| Formula | Symmetry | Case | Theory | low-frequency dielectric constant |
|---|---|---|---|---|
| La4AlSiNO8 | P21/c | - | PBEsol | 16 |
| orthorhombic SrCa(CO3)2 | No. 26 | - | r2SCAN | 8 |
| cubic Be4S3O | No. 215 | lattice fixed to that of Be4Se3O | PBEsol | 15 |
| monoclinic CdSnAsP | No. 9 | - | r2SCAN and r2SCAN+rVV10 | 15 |